formula	symmetry	case	method	remark	result
Rb₂AgGdCl₆ (rubidium silver gadolinium chloride)	Fm3̄m	-	r2SCAN+rVV10	-	occupation n_4p per Rb atom 6.0; centre of gravity of the occupied Rb 4p states with respect to the top of the valence band -10.12 eV; occupation n_4d per Ag atom 9.9; centre of gravity of the occupied Ag 4d states with respect to the top of the valence band -1.62 eV; occupation n_5d per Gd atom 1.7; occupation n_4f per Gd atom 7.1
CuRb₅O₂S	P4/mmm	plane: (1 0 0), donors: 10, acceptors: 10, bias: 0.3, share: 20	Kwant, on bands from HSE06's form (at 20% exact exchange) with spin-orbit coupling	or more	tunneling resistance-area product (RA) at zero bias 5 log₁₀ of Ω cm²
Li2MnN2	P-3m1	-	r2SCAN	-	occupation n_3d per Mn atom 5.0; centre of gravity of the occupied Mn 3d states with respect to the top of the valence band -3.29 eV; occupation n_2p per N atom 4.5; centre of gravity of the occupied N 2p states with respect to the top of the valence band -3.00 eV
ordered NbIrSn₀.₅Si₀.₅	Pm	-	r2SCAN	-	average volume per atom 18.6 Å^3/atom
Pt₆Sn₂B (platinum tin boride)	C2/m	-	r2SCAN	-	unscreened Drude plasma energy 3.97 eV; minimum unscreened ħω_p over polarizations 3.06 eV; absorptance averaged over the solar spectrum in the opaque limit 42 %; luminous transmittance T_lum for a 10 nm thin film 19 %; width of the hyperbolic frequency range 0.00 eV; average imaginary part of the interband relative permittivity (800–2500 nm) 36
Sr-Cu-Bi compound Sr₂CuBi	Fm3̄m	-	PET-MAD-S 1.6+D3(BJ) (machine-learned potential)	-	Poisson's ratio (Hill) 0.292; polycrystalline longitudinal sound velocity 2.920 km/s; aggregate shear-wave velocity V_S 1.581 km/s; θ_D from elastic constants 168.0 K
YCmV₂O₈	I4̄m2	-	HSE06	-	calculated smallest valence-to-conduction band separation at the same k-point 4.04 eV; calculated fundamental gap including spin–orbit effects 3.26 eV
V-Ru-Co compound V₆RuCo	Pm3̄	+1% [001] uniaxial strain	PET-OMat-S (machine-learned potential)	-	energy difference ΔE with respect to the unstrained lattice 1.242 meV atom⁻¹; uniaxial stress (tension positive) 3.031 GPa
TiFeBiPbO₆	Imm2	-	r2SCAN+U	-	largest magnetic moment from the spin density integrated over an atomic sphere 3.76 Bohr magnetons
CsBa2Br5	P21/c	-	r2SCAN+rVV10	-	r.m.s. amplitude of vibration of bromine parallel to the a axis at 298 K 0.146 Å; rms vibrational amplitude of Br in the b direction at 298 K 0.148 Å; √⟨u_c²⟩ of Br at 298 K 0.163 Å
Li8BaAg4	I4/mmm	-	r2SCAN	-	EFG V_zz (Ba) 1.10 ×10²¹ V/m²; (V_xx − V_yy)/V_zz at the Ba site 0.00; unsigned quadrupole coupling constant (QCC) of Ba 6.25 MHz; highest NQR transition frequency for Ba 3.13 MHz; EFG V_zz (Ag) 8.99 ×10²¹ V/m²; (V_xx − V_yy)/V_zz at the Ag site 0.97
Cr5Se8	P-3m1	-	r2SCAN	-	resistivity–mean free path product along the worst axis 79.8 ×10⁻¹⁶ Ω m²; current spin polarization 72 %
amorphous hafnium magnesium oxynitride (Mg/(Hf+Mg) = 0.16, N/(N+O) = 0.49)	-	-	r2SCAN+rVV10	a learned potential made the glass; this method failed its lab check; its conductivities tend to be low	thermal conductivity (Allen-Feldman, 600 K) 0.927 W/(m·K)
Sr₁₄Sn₃As₁₂ (strontium tin arsenide)	R3	-	r2SCAN+rVV10	-	occupation n_5s per Sn atom 1.4; centre of gravity of the occupied Sn 5s states with respect to the top of the valence band -7.41 eV; occupation n_5p per Sn atom 2.5; occupation n_4s per As atom 1.7; centre of gravity of the occupied As 4s states with respect to the top of the valence band -9.67 eV; occupation n_4p per As atom 4.7
Rb₃Ca₂NpO₆ (rubidium calcium neptunium oxide)	C2/m	-	r2SCAN	-	Np spin moment magnitude (with SOC) 1.70 Bohr magnetons; net spin moment with SOC 1.87 μB per formula unit
dolomite-type BaTi(BO3)2	R-3	-	Meep, on r2SCAN with the gap of HSE06	-	flat-lens zone efficiency η under 633 nm illumination 21 %
AlNbO₄(201̄) with an Al(111) overlayer, lattice match 4	-	-	r2SCAN+rVV10 with HSE06 band edges	this method failed a lab check: a barrier's change between two metals on one substrate	Schottky barrier to the conduction band 1.78 eV; Schottky barrier to the valence band 3.33 eV
ordered Hf₀.₂₅Ti₀.₇₅O₂	P1̄	substitutional Cl impurity at the O site, 2i position, fractional coordinates 0.42, 0.63, 0.65	r2SCAN with HSE06 band edges	further charges may be stable	PL band width W(300 K) for hole capture by the 0 state 0.51 eV
AgOF	P1̄	-	GW (G0W0@r2SCAN)	-	calculated energy band gap 2.16 eV
Sc₂HfSe₄ (scandium hafnium selenide)	Cmmm	-	LDA	doubtful: it includes the strain energy of another functional's geometry	E_form -1.64 eV atom⁻¹
Mg₂NiCr₃S₈ (magnesium nickel chromium sulfide)	R3̄m	600 K	r2SCAN	-	100 × F_cubic/F_harmonic at classical thermal displacements 24; percentage share of four-phonon interactions in the scattering of heat-conducting phonons 14; coherences' conductivity κ_C as a percentage of total lattice thermal conductivity 15
Ni₃RhSi₈ (nickel rhodium silicide)	Pm3̄m	(210) facet, nonmagnetic calculation	r2SCAN	-	surface energy σ 1.51 J m-2
ZrMoC₂ (zirconium molybdenum carbide)	R3̄m	-	r2SCAN	-	occupation n_4d per Zr atom 2.8; occupation n_4d per Mo atom 4.8; occupation n_2p per C atom 3.3; centre of gravity of the occupied C 2p states with respect to the Fermi energy -4.18 eV
Re3FeCo4	I4/mmm	-	r2SCAN	doubtful	total magnetic moment per atom 0.00 μB/atom